Calculated properties

1. Ga2PtNi3Sc2 (P3m1): DFT-r2SCAN elastic shear modulus 47.3 GPa, tensile modulus 128 GPa, Poisson ratio (ν) 0.35, crystal density 8.32 g/cc, bulk modulus B 139 GPa, universal elastic anisotropy index 0.16
2. La6As2SbP3 (C2/m): DFT-r2SCAN volume 30 Å³/atom
3. ZnTlCsSiTe4 (C2/c), (110) slab: DFT-r2SCAN surface formation energy 0.1 J/m2
4. ordered Zn0.25Hg0.75Te (P-43m): DFT-PBEsol E_f -0.2 eV atom⁻¹